r²SCAN predicts that a Sc3FeC4/ZnO(0001) Schottky contact has an interface energy of -4.73 J/m².
r²SCAN+rVV10 predicts that TbAg(C2O4)(SO4)·H2O (C2/m) (remark: 4f levels left out) has an energy above hull of 54 meV/atom and a density of 4.14 g/cm³.
r²SCAN gives At1 K4 O5 (I4) a hole mass (in the ab plane) of 13 m_e.
r²SCAN+U predicts that Bi2 O24 P6 V3 (P1) has an elastic constant (C45) of -1.0 GPa, an elastic constant (C46) of 1.4 GPa and an elastic constant (C56) of 4.7 GPa.
HSE06 predicts that Heusler HfAu2In has a lowest optical phonon at the zone centre (negative if imaginary) of 84.55 cm⁻¹.
r²SCAN predicts that the gadolinium cobalt germanide GdCo2Ge2 (I4/mmm) has a density of 8.88 g/cm³.
TPSS predicts that MgFePdPt (Pmmm) (1 + 1 superlattice) has a net moment of 0.9 μB/atom.
HSE06 gives the complex formed by a Si dopant on a Sb site and a Te dopant on a Sb site in zincblende GaSb a binding energy (positive if they attract) (Fermi level at the valence band's top) of 0.23 eV, a binding energy (positive if they attract) (Fermi level at mid-gap) of 0.23 eV, a binding energy (positive if they attract) (Fermi level at the conduction band's bottom) of 0.23 eV and a binding energy (positive if they attract) (between neutral defects) of 0.99 eV.
HSE06 + SOC predicts that conduction-band electrons in thallium beryllium fluoride Tl2BeF4 (Pnma) has a highest power factor over relaxation time (300 K) of 8.2 ×10¹⁰ W/(m K² s), a highest power factor over relaxation time (600 K) of 23 ×10¹⁰ W/(m K² s) and a highest power factor over relaxation time (900 K) of 34 ×10¹⁰ W/(m K² s).
r²SCAN-L predicts that the cerium nickel phosphide CeNi2P2 (I4/mmm) (-0.8% biaxial strain parallel to (100)) (remark: doubtful: the average over energy may be far from the value at the Fermi level itself, and can even change the other way) has a density of states within about 0.2 eV of the Fermi level of 1.083 states/eV per atom.
r²SCAN+U gives NbVF6 (Fm-3m) (remark: has imaginary modes; without LO-TO splitting) a top optical phonon of 603 cm-1.
r²SCAN with HSE06 band edges predicts that a native Cu interstitial in copper niobium sulfide CuNbS3 (Pnma) (growth conditions giving the lowest defect formation energy) has a formation energy with Fermi level in mid gap of 0.50 eV.
r²SCAN predicts that B2 K3 O12 Ta3 (P-62m) has a bulk over shear modulus of 2.55, a longitudinal sound speed of 6.75 km/s, a transverse sound speed of 3.43 km/s, a mean sound speed of 3.84 km/s, a Debye temperature of 485 K and a minimum lattice thermal conductivity of 1.4 W/(m K).
r²SCAN with HSE06 band edges predicts that a Si dopant on an Al site in gallium aluminum phosphide GaAl2P3 (Cc) (4a position (0.5, 0.08, 0.5), optimal growth conditions for forming this defect) has a formation energy with Fermi level in mid gap of -0.04 eV.
r²SCAN gives the magnesium mercury sulfide Mg3Hg2S5 (I-4m2) a density of 4.399 g/cm³, a mean distance to the nearest neighbour of 2.484 Å, a lattice constant a of 4.089 Å, a lattice constant c of 28.65 Å and a mean distance from the S site to its 4 nearest neighbours of 2.497 Å.
r²SCAN+rVV10 gives As1 Ba2 Cu1 P1 (Cmc2_1) a states at the Fermi level of 0.52 per eV per atom.